Ru2Si3 (P6_3/mmc) was studied in PBEsol, where its energy of formation equals -0.35 eV/atom.

KMnHfS3 (Cmcm) was studied in r²SCAN, where its volume equals 22.1 Å³/atom.

Within r²SCAN, YPd2Sn (P2_1/m) is found to have a reflectance (450 nm) of 31 %, a reflectance (550 nm) of 44 %, a reflectance (633 nm) of 58 % and a reflectance (650 nm) of 58 %.

Within PBEsol, BaHN (Pnma) is found to have a mean electron mass of 0.44 m_e.

Within HSE06, CaTiCl5 (C2/c) is found to have a volume of 27.2 Å³/atom.

SrSn2Se4 (Fdd2) was studied in HSE06+D3 (remark: it relaxed far from the starting structure), where its energy of formation equals -0.96 eV/atom.

Within r²SCAN, YGaGe (P3m1) is found to have a resistivity times mean free path along worst axis of 66.1 ×10⁻¹⁶ Ω m².

Ru(0001) in contact with Y2Si2O7(111) (thortveitite structure) was studied in r²SCAN+rVV10 (remark: this method failed a lab check: a work of adhesion's change between two substrates), where its work of separation equals 1.05 J/m², its work of adhesion (at most twice the metal's surface energy) equals 1.05 J/m² and its contact angle equals 133 degrees.